We ran hybrid DFT (HSE06) on a S(O)-Si(Zn) pair in zincite (ZnO) (remark: the host may rearrange around S_O(+2)) and found that its pair binding energy (p-type limit, EF = Ev, positive means attraction) is -0.81 eV.